Formula & Space group & Theory & Result \\
\hline
Cs2CdFe(CN)6 & Fm-3m & r2SCAN+rVV10 & unit cell volume 1213 Å³; number of formula units Z 4 \\
PbTe2O5 & P21/c & MACE-MPA-0 (machine-learned potential) & cell volume (Z = 4) 627.9 Å³ \\
Tb2SnS5 & Pbam & DFT-r2SCAN & volume of the conventional unit cell 335.2 Å³; number of atoms in the cell 16 \\
LiPSe2 & C2/m & DFT-r2SCAN & unit cell volume (16 atoms) 347.0 Å³ \\
Mg2Pb & Fm-3m & PET-OMat-S (machine-learned potential) & volume of the conventional unit cell 330.2 Å³; number of atoms in the cell 12 \\
Fr2Ga2Sb2O & C2/m & PET-MAD-S 1.6 (machine-learned potential) & unit-cell volume 450.7 Å³; number of atoms in the cell 14 \\
BaAl & Imma & PET-OMat-S (machine-learned potential) & conventional cell volume (8 atoms) 271.7 Å³ \\
Rb2SrNiF6 & Fm-3m & r2SCAN+U & conventional cell volume (Z = 4) 669.2 Å³ \\
Ruddlesden-Popper Sr2ZrO4 & I4/mmm & DFT-PBEsol & volume of the conventional unit cell (14 atoms) 212.9 Å³ \\
MgSb2Te4 & R-3m & vdW-DF-cx & cell volume (hexagonal axes, Z = 3) 640.3 Å³; volume per atom 30.49 Å³ \\
3R-MoSe2 & - & PET-MAD-S 1.6+D3(BJ) (machine-learned potential) & cell volume V (hexagonal axes, Z = 3) 185.1 Å³; volume per atom 20.57 Å³ \\
CuInTe2 & R3m & PET-OMAD-S (machine-learned potential) & volume of the conventional unit cell (hexagonal axes) 354.8 Å³; number of formula units Z 3; volume per atom 29.56 Å³ \\
In3Ga4P3Sb4 & R3m & DFT-PBEsol & conventional cell volume (hexagonal axes, 42 atoms) 1144 Å³; volume per atom 27.24 Å³ \\
β-Mg3As2 & P-3m1 & BEEF-vdW & unit cell volume (Z = 1) 108.9 Å³; volume per atom 21.79 Å³ \\
V2MoO6 & P4_2/mnm & DFT-r2SCAN & cell volume (18 atoms) 185.8 Å³ \\
Sr2CrPt4Ge3 & P-4m2 & DFT-r2SCAN & unit cell volume 195.7 Å³; number of atoms in the cell 10; volume per atom 19.57 Å³ \\
Ge2TeI2 & R-3m & HSE06+D3 & conventional cell volume (hexagonal axes, Z = 3) 456.4 Å³ \\
CdMg3SeTe3 & P4/mmm & DFT-PBEsol & unit cell volume 199.5 Å³; number of formula units Z 1 \\
BaAg2SnS4 & I222 & SevenNet-l3i5 (machine-learned potential) & cell volume 418.6 Å³; number of formula units Z 2 \\
BiSc4Te3 & I4/mmm & r2SCAN+rVV10 & conventional cell volume 408.8 Å³; number of atoms in the cell 16 \\
PdSn3P4 & I-42m & DFT-PBEsol & conventional cell volume 381.7 Å³; number of formula units Z 2 \\
Mg2SO4 & P2/c & SevenNet-l3i5 (machine-learned potential) & unit cell volume 220.0 Å³; number of atoms in the cell 14; volume per atom 15.71 Å³ \\
LiCuHPS4 & P1 & DFT-r2SCAN & volume of the unit cell 143.8 Å³; number of atoms in the cell 8 \\
Sr3Ca3P4 & R32 & LAK & volume of the unit cell (hexagonal axes) 964.8 Å³; number of atoms in the cell 30; volume per atom 32.16 Å³ \\